DFT results

| compound | symmetry | system | functional | remark | result |
|---|---|---|---|---|---|
| monoclinic NaUGeO5 | No. 15 | - | r2SCAN+U | - | electron effective mass along c 2.3 mₑ; electron effective mass along the b axis 4.5 mₑ; electron effective mass perpendicular to the bc plane 6.9 mₑ |
| I4/mmm TiAl3(112) on F-43m ZnS(110) | - | - | r2SCAN+rVV10 | this method failed a lab check: work of separation | work of separation per unit area 1.11 J/m^2 |
| cubic Mg3HgS4 | No. 215 | - | PBEsol+D4 | - | lowest Γ-point phonon frequency excluding acoustic modes (imaginary reported as negative) 52.34 cm^-1; average high-frequency dielectric constant 5.145; n_∞ (orientational average) 2.268; Δn (n_e − n_o) 0.000 |
| tetragonal TiAgIn2 | No. 123 | - | r²SCAN | - | volume-specific absorption cross-section σ_abs/V of a small sphere in H₂O (400–700 nm) 11 μm²/μm³; volume-specific absorption cross-section σ_abs/V of a small sphere in H₂O (700–1350 nm) 5.2 μm²/μm³ |
| trigonal SrRhIrP2 | No. 154 | - | r²SCAN | - | K/G 2.38; longitudinal wave speed c_L 5.16 km/s; transverse speed of sound 2.68 km/s; Debye sound velocity v_D 3.00 km/s; Debye temperature 337 K; minimum lattice contribution to the thermal conductivity 0.84 W m-1 K-1 |
| monoclinic CoFeF4 | No. 14 | - | r2SCAN+U | - | mean combined spin moment of each Co atom and the polarization it induces 3 μ_B; mean combined spin moment of each Fe atom and the polarization it induces 4 μ_B |
| Hg2Mg3S5 | R3m | - | HSE | - | E_f -1.04 eV atom⁻¹ |
| tetragonal Er2Ge2O7 | No. 92 | oxygen interstitial (O_i) | HSE | further charges may be stable; 4f levels left out | (2+/1+) thermodynamic transition level above the valence band edge 0.38 eV; (2+/1+) thermodynamic transition level below the conduction band edge 5.40 eV; (1+/0) thermodynamic transition level above the valence band edge 0.89 eV; (1+/0) thermodynamic transition level below the conduction band edge 4.88 eV; (0/2-) thermodynamic transition level above the valence band edge 2.76 eV; (0/2-) thermodynamic transition level below the conduction band edge 3.01 eV |